At the r²SCAN level, Ce3UN6 [R-3] shows a number of electrons in occupied 5f states per U atom of 2.6, a mean energy of the filled uranium 5f states measured from the valence band edge of -1.20 eV, a number of electrons in occupied 2p states per N atom of 3.7 and a mean energy of the filled nitrogen 2p states measured from the valence band edge of -1.62 eV.